Simulation summary

Calculations on Al5NAs4 [Imm2] with PET-OMat-S (machine-learned potential) yield a volume of the unit cell of 404.9 Å³, a number of atoms in the cell of 20 and a volume per atom of 20.24 Å³.
Calculations on Ca2HfGeO6 [R3] with r2SCAN yield a volume of the unit cell (hexagonal axes) of 375.0 Å³ and a number of formula units Z of 3.
With r2SCAN, we obtain for K2NaSrCaY3Mn4O16 [P-1] a volume of the unit cell (56 atoms) of 685.4 Å³ and a volume per atom of 12.24 Å³.
With r2SCAN, we obtain for CuMnGaS3 [Cm, No. 8] a volume of the unit cell (12 atoms) of 234.1 Å³.
Calculations on BaSbAs2 [C2/m, No. 12] with PBEsol yield a volume of the unit cell of 457.5 Å³ and a number of formula units Z of 4.
With MACE-MPA-0 (machine-learned potential), we obtain for CuIn3 [P63/mmc] a volume of the unit cell (8 atoms) of 186.6 Å³.
Calculations on LiNi3O4 [I4_132, No. 214] with r2SCAN+U yield a volume of the unit cell of 563.2 Å³ and a number of atoms in the cell of 64.
Calculations on IrRu3 [P63/mmc] with HISS yield a volume of the unit cell of 105.5 Å³, a number of atoms in the cell of 8 and a volume per atom of 13.19 Å³.
With PBEsol, we obtain for Y6Zn2AlIn3 [I4mm, No. 107] a volume of the unit cell (24 atoms) of 571.6 Å³.
With PBE, we obtain for HfNbO4 [P2_1/m, No. 11] a volume of the unit cell (12 atoms) of 134.7 Å³.
Calculations on La4Y4Sc [I4/mmm] with PBEsol yield a volume of the unit cell (Z = 2) of 572.5 Å³.
Calculations on SnGe6S5Te2 [Imm2, No. 44] with PET-OMat-S (machine-learned potential) yield a volume of the unit cell (Z = 2) of 677.6 Å³.